Calculated properties

BaB2O4 (BBO) (R3c), electrons
functional: r2SCAN + spin-orbit coupling
maximum PF/τ at 300 K: 3.1 ×10¹⁰ W/(m K² s)
maximum PF/τ at 600 K: 8.6 ×10¹⁰ W/(m K² s)
maximum PF/τ at 900 K: 15 ×10¹⁰ W/(m K² s)

IrLaO3 (Pnma), electrons
functional: HSE06 + spin-orbit coupling
maximum PF/τ at 300 K: 16 ×10¹⁰ W/(m K² s)
maximum PF/τ at 600 K: 48 ×10¹⁰ W/(m K² s)
maximum PF/τ at 900 K: 75 ×10¹⁰ W/(m K² s)

SrY2O4 (strontium yttrium oxide) (Cmcm), holes
functional: HSE06 + spin-orbit coupling
maximum PF/τ at 300 K: 14 ×10¹⁰ W/(m K² s)
maximum PF/τ at 600 K: 27 ×10¹⁰ W/(m K² s)
maximum PF/τ at 900 K: 35 ×10¹⁰ W/(m K² s)

AgTaO3 (silver tantalate) (R3c), holes
functional: r2SCAN + spin-orbit coupling
maximum PF/τ at 300 K: 27 ×10¹⁰ W/(m K² s)
maximum PF/τ at 600 K: 30 ×10¹⁰ W/(m K² s)
maximum PF/τ at 900 K: 29 ×10¹⁰ W/(m K² s)

NiLi2O3 (C2/m), holes
functional: r2SCAN+U + spin-orbit coupling
maximum PF/τ at 300 K: 12 ×10¹⁰ W/(m K² s)
maximum PF/τ at 600 K: 22 ×10¹⁰ W/(m K² s)
maximum PF/τ at 900 K: 25 ×10¹⁰ W/(m K² s)

MgCaBaP2 (Cmc21), electrons
functional: r2SCAN + spin-orbit coupling
maximum PF/τ at 300 K: 4.6 ×10¹⁰ W/(m K² s)
maximum PF/τ at 600 K: 15 ×10¹⁰ W/(m K² s)
maximum PF/τ at 900 K: 30 ×10¹⁰ W/(m K² s)

Ca4AsNSe (I4mm), holes
functional: r2SCAN + spin-orbit coupling
maximum PF/τ at 300 K: 5.6 ×10¹⁰ W/(m K² s)
maximum PF/τ at 600 K: 17 ×10¹⁰ W/(m K² s)
maximum PF/τ at 900 K: 31 ×10¹⁰ W/(m K² s)

Mg2NiH4 (magnesium nickel hydride) (C2/c), electrons
functional: r2SCAN + spin-orbit coupling
maximum PF/τ at 300 K: 12 ×10¹⁰ W/(m K² s)
maximum PF/τ at 600 K: 33 ×10¹⁰ W/(m K² s)
maximum PF/τ at 900 K: 61 ×10¹⁰ W/(m K² s)

ScMg2BiO6 (R3), electrons
functional: HSE06 + spin-orbit coupling
maximum PF/τ at 300 K: 2.9 ×10¹⁰ W/(m K² s)
maximum PF/τ at 600 K: 7.5 ×10¹⁰ W/(m K² s)
maximum PF/τ at 900 K: 13 ×10¹⁰ W/(m K² s)

Ca2BaSb2 (P-3m1), electrons
functional: HSE06 + spin-orbit coupling
maximum PF/τ at 300 K: 11 ×10¹⁰ W/(m K² s)
maximum PF/τ at 600 K: 29 ×10¹⁰ W/(m K² s)
maximum PF/τ at 900 K: 46 ×10¹⁰ W/(m K² s)

BeMgTe2 (P-4m2), holes
functional: r2SCAN + spin-orbit coupling
maximum PF/τ at 300 K: 6.6 ×10¹⁰ W/(m K² s)
maximum PF/τ at 600 K: 23 ×10¹⁰ W/(m K² s)
maximum PF/τ at 900 K: 45 ×10¹⁰ W/(m K² s)

orthorhombic LaGaO3 (Pnma), electrons
functional: r2SCAN + spin-orbit coupling
maximum PF/τ at 300 K: 2.9 ×10¹⁰ W/(m K² s)
maximum PF/τ at 600 K: 7.9 ×10¹⁰ W/(m K² s)
maximum PF/τ at 900 K: 13 ×10¹⁰ W/(m K² s)

ZrP2O6F2 (P-3m1), holes
functional: r2SCAN + spin-orbit coupling
maximum PF/τ at 300 K: 9.4 ×10¹⁰ W/(m K² s)
maximum PF/τ at 600 K: 17 ×10¹⁰ W/(m K² s)
maximum PF/τ at 900 K: 22 ×10¹⁰ W/(m K² s)

Sc2S3 (Fddd), holes
functional: r2SCAN + spin-orbit coupling
maximum PF/τ at 300 K: 8.2 ×10¹⁰ W/(m K² s)
maximum PF/τ at 600 K: 23 ×10¹⁰ W/(m K² s)
maximum PF/τ at 900 K: 36 ×10¹⁰ W/(m K² s)

lambda-lanthanum borate, holes
functional: HSE06 + spin-orbit coupling
maximum PF/τ at 300 K: 22 ×10¹⁰ W/(m K² s)
maximum PF/τ at 600 K: 33 ×10¹⁰ W/(m K² s)
maximum PF/τ at 900 K: 40 ×10¹⁰ W/(m K² s)

LiH2PO2 (lithium hypophosphite) (C2/m), holes
functional: HSE06 + spin-orbit coupling
maximum PF/τ at 300 K: 11 ×10¹⁰ W/(m K² s)
maximum PF/τ at 600 K: 15 ×10¹⁰ W/(m K² s)
maximum PF/τ at 900 K: 16 ×10¹⁰ W/(m K² s)

BiHSe2O6 (Cmc21), electrons
functional: r2SCAN + spin-orbit coupling
maximum PF/τ at 300 K: 4.9 ×10¹⁰ W/(m K² s)
maximum PF/τ at 600 K: 11 ×10¹⁰ W/(m K² s)
maximum PF/τ at 900 K: 16 ×10¹⁰ W/(m K² s)

ZrSr2BaO5 (Immm), electrons
functional: HSE06 + spin-orbit coupling
maximum PF/τ at 300 K: 6.6 ×10¹⁰ W/(m K² s)
maximum PF/τ at 600 K: 19 ×10¹⁰ W/(m K² s)
maximum PF/τ at 900 K: 33 ×10¹⁰ W/(m K² s)

AlRhO3 (P63/mmc), holes
functional: HSE06 + spin-orbit coupling
remark: The holes are so heavy that they may hop rather than move in bands, which the calculation assumes
maximum PF/τ at 300 K: 29 ×10¹⁰ W/(m K² s)
maximum PF/τ at 600 K: 31 ×10¹⁰ W/(m K² s)
maximum PF/τ at 900 K: 28 ×10¹⁰ W/(m K² s)

AlInTeO6 (P-31c), electrons
functional: HSE06 + spin-orbit coupling
maximum PF/τ at 300 K: 2.3 ×10¹⁰ W/(m K² s)
maximum PF/τ at 600 K: 6.3 ×10¹⁰ W/(m K² s)
maximum PF/τ at 900 K: 11 ×10¹⁰ W/(m K² s)

Sr3(AsO4)2 (strontium arsenate) (R-3m), electrons
functional: r2SCAN + spin-orbit coupling
maximum PF/τ at 300 K: 2.7 ×10¹⁰ W/(m K² s)
maximum PF/τ at 600 K: 7.4 ×10¹⁰ W/(m K² s)
maximum PF/τ at 900 K: 13 ×10¹⁰ W/(m K² s)

Pd3Ga7 (Im-3m), electrons
functional: HSE06 + spin-orbit coupling
maximum PF/τ at 300 K: 0.17 ×10¹⁰ W/(m K² s)

SbO2 (antimony tetroxide) (Pnna), electrons
functional: r2SCAN + spin-orbit coupling
maximum PF/τ at 300 K: 6.9 ×10¹⁰ W/(m K² s)
maximum PF/τ at 600 K: 17 ×10¹⁰ W/(m K² s)
maximum PF/τ at 900 K: 27 ×10¹⁰ W/(m K² s)

SrBa8B6N12 (Pm-3m), electrons
functional: r2SCAN + spin-orbit coupling
peak thermoelectric power factor per relaxation time at 300 K for a thermopower magnitude of 100 μV/K or more: 10 ×10¹⁰ W/(m K² s)